Calculated properties

| compound | symmetry | theory | volume of the conventional unit cell [Å³] | number of atoms in the cell |
|---|---|---|---|---|
| orthorhombic NbZr2C3 | Pnma | r²SCAN | 297.4 | 24 |